Compound  Space group  System  Functional  Remark  Result
strontium iron tantalum oxide Sr$_2$FeTaO$_6$  P2$_1$/c, no. 14  -  r²SCAN+U  -  ΔE$_f$ -3.02 eV atom⁻¹
copper aluminum tin oxide CuAlSn$_2$O$_6$  R3, no. 146  -  SevenNet-0 (machine-learned potential)  -  softest optical mode frequency at q = 0 (negative if unstable) 93.25 cm⁻¹
CsErCdTe3  Cmcm  -  HSEsol  4f levels left out  calculated bandgap 2.12 eV
tin vanadium molybdenum sulfide SnVMoS$_6$  P3m1, no. 156  under an applied pressure of 1 GPa  TASK  -  average DOS within approximately ±0.2 eV of the Fermi level 0.263 states/eV per atom; spin polarization ratio near the Fermi energy 53.03 %; maximum spin magnetic moment on a single atom 1.470 Bohr magnetons
Ba8PtSi2O14  C2/m  -  r²SCAN  -  phonon cutoff frequency 958 cm⁻¹; maximum ω$_{LO}$(Γ) 954 cm⁻¹
La-Ag-Al compound La$_2$AgAl$_3$  P6$_3$/mmc, no. 194  -  r²SCAN  metallic, and in good metals electrons carry most of the heat  Pugh ratio (K/G) 1.68; longitudinal wave speed c$_L$ 4.74 km/s; transverse acoustic velocity 2.73 km/s; average speed of sound 3.03 km/s; Debye characteristic temperature 320 K; minimal lattice thermal conductivity (k$_{min}$) 0.71 W m⁻¹ K⁻¹
Fe-Ga compound Fe$_6$Ga  R-3m, no. 166  -  r²SCAN  -  total magnetic moment per atom 2.17 μB per atom
EuPSe$_3$  P2$_1$/c, no. 14  -  HSE  -  calculated bandgap 2.15 eV